DFT results

With DFT-HSE06, we obtain for GaAl₃PBi₃ (Cm) a calculated band gap of 0.0 eV.
Calculations on ordered In₀.₂₅Al₀.₇₅N (Pm) (ε_biax = +1% in the (010) plane) with DFT-r2SCAN yield a longest distance from N to its first shell of neighbours of 2.171 Å and a strain normal to the (010) plane of -0.611 %.
With DFT-HSE06, we obtain for the N_O defect in a-SrTiO₃ (remark: this method missed its lab check; a learned potential made the glass) a standard deviation over sites of the vertical level above valence band (charge 0 to -1) of 0.29 eV and a standard deviation over sites of the vertical level above valence band (charge -1 to 0) of 0.43 eV.
With r²SCAN+rVV10 and r²SCAN, we obtain for InSbS₃ (Pnma) a strongest Raman line of 289 cm-1, a strongest Raman line percent of area of 21, a strongest Raman line efficiency of 6800 ×10⁻⁹ per cm per sr, a total Raman efficiency of 32000 ×10⁻⁹ per cm per sr and a mean electronic permittivity of 8.40.
With DFT-r2SCAN, we obtain for Ba₃Sc(CO₃)F₇ (Cmcm) an energy of formation of -3.7 eV/atom.
With DFT-r2SCAN, we obtain for MnInCrSe₃ (Cmcm) a net moment of 0.2 μB/atom.
With LC-ωPBE, we obtain for C₆H₈Al₂O₄ (P1̄) (6 GPa) a calculated band gap of 8.6 eV.
With r²SCAN+rVV10, we obtain for Rb2ZnAsH (P21/m) a field gradient Vzz (Zn) of 15.1 ×10²¹ V/m², a field gradient's asymmetry (Zn) of 0.20, a quadrupole coupling size (Zn) of 44.5 MHz, a highest NQR line (Zn) of 13.2 MHz, a field gradient Vzz (As) of 6.28 ×10²¹ V/m² and a field gradient's asymmetry (As) of 0.35.
Calculations on NiTi₃Te₆ (R3̄) with DFT-r2SCAN yield a field gradient Vzz (Ni) of -0.52 ×10²¹ V/m², a field gradient's asymmetry (Ni) of 0.00, a quadrupole coupling size (Ni) of 2.03 MHz, a highest NQR line (Ni) of 1.01 MHz, a field gradient Vzz (Te) of 11.5 ×10²¹ V/m² and a field gradient's asymmetry (Te) of 0.23.
With DFT-r2SCAN, we obtain for Ba₂LaAg₂ (P4/mmm) (remark: the magnetic order is undecided) a largest atomic moment of 0.03 μB, a magnetisation of 0.02 T and a size of the spin polarisation at Fermi level of 14 %.
With N12, we obtain for Ag₂ScAsSe₄ (Imma) an energy of formation of -0.5 eV/atom.
With DFT-r2SCAN, we obtain for NiRh2Pt (P4/mmm) a unscreened plasma energy of free electrons of 7.30 eV, a least unscreened plasma energy over polarisations of 7.18 eV, a lowest plasmon of 22.64 eV, a plasmonic quality −ε1/ε2 at 633 nm of 0.94, a sunlight absorbed by an opaque piece of 21 % and a daylight through a 10 nm film of 14 %.